* cubic rubidium cadmium fluoride: r2SCAN meta-GGA electrons per atom (filled shells, Rb 4p) 6.0, band centre from the valence band top (filled shells, Rb 4p) -8.20 eV, electrons per atom (filled shells, Cd 4d) 9.9, band centre from the valence band top (filled shells, Cd 4d) -5.21 eV, electrons per atom (filled shells, F 2p) 5.8, band centre from the valence band top (filled shells, F 2p) -2.03 eV